DFT results

Cs₃F₆RbTl₂ [C2/m] by DFT-r2SCAN => main component Vzz of the EFG tensor at Rb 2.86 ×10²¹ V/m², asymmetry parameter of the electric field gradient at Rb 0.30, Rb quadrupolar coupling constant CQ (absolute value) 9.25 MHz, maximum rubidium nuclear quadrupole resonance (NQR) frequency 4.69 MHz, main component Vzz of the EFG tensor at Tl 3.54 ×10²¹ V/m², asymmetry parameter of the electric field gradient at Tl 0.00
Cu₄LaPd₈ [I4/mmm] by DFT-r2SCAN => main component Vzz of the EFG tensor at Cu 2.39 ×10²¹ V/m², asymmetry parameter of the electric field gradient at Cu 0.20, Cu quadrupolar coupling constant CQ (absolute value) 12.7 MHz, maximum copper nuclear quadrupole resonance (NQR) frequency 6.38 MHz
Ag₂AmKTe₄ [I4mm] by r²SCAN+rVV10 => main component Vzz of the EFG tensor at K 0.31 ×10²¹ V/m², asymmetry parameter of the electric field gradient at K 0.00, K quadrupolar coupling constant CQ (absolute value) 0.456 MHz, maximum potassium nuclear quadrupole resonance (NQR) frequency 0.228 MHz, main component Vzz of the EFG tensor at Ag 3.47 ×10²¹ V/m², asymmetry parameter of the electric field gradient at Ag 0.94
S₈Tl₃U₃Zr [R3̄m] by r²SCAN+rVV10 => main component Vzz of the EFG tensor at Tl -6.69 ×10²¹ V/m², asymmetry parameter of the electric field gradient at Tl 0.64, main component Vzz of the EFG tensor at Zr -0.76 ×10²¹ V/m², asymmetry parameter of the electric field gradient at Zr 0.00, Zr quadrupolar coupling constant CQ (absolute value) 3.25 MHz, maximum zirconium nuclear quadrupole resonance (NQR) frequency 0.975 MHz
Dy6CrSi2S14 [P1] by DFT-r2SCAN => main component Vzz of the EFG tensor at Cr -6.26 ×10²¹ V/m², asymmetry parameter of the electric field gradient at Cr 0.16, Cr quadrupolar coupling constant CQ (absolute value) 22.7 MHz, maximum chromium nuclear quadrupole resonance (NQR) frequency 11.4 MHz
Hf₃Ni₄Sc [Pm] by DFT-r2SCAN => main component Vzz of the EFG tensor at Sc -2.48 ×10²¹ V/m², asymmetry parameter of the electric field gradient at Sc 0.97, Sc quadrupolar coupling constant CQ (absolute value) 13.2 MHz, maximum scandium nuclear quadrupole resonance (NQR) frequency 2.54 MHz
MgNi₂Sb₂Ti [I4̄2d] by DFT-r2SCAN => main component Vzz of the EFG tensor at Sb -3.54 ×10²¹ V/m², asymmetry parameter of the electric field gradient at Sb 0.65, Sb quadrupolar coupling constant CQ (absolute value) 46.5 MHz, maximum antimony nuclear quadrupole resonance (NQR) frequency 13.0 MHz
Zr4In3Al [P4/mmm] by DFT-r2SCAN => main component Vzz of the EFG tensor at Al -2.92 ×10²¹ V/m², asymmetry parameter of the electric field gradient at Al 0.00, Al quadrupolar coupling constant CQ (absolute value) 10.3 MHz, maximum aluminum nuclear quadrupole resonance (NQR) frequency 3.10 MHz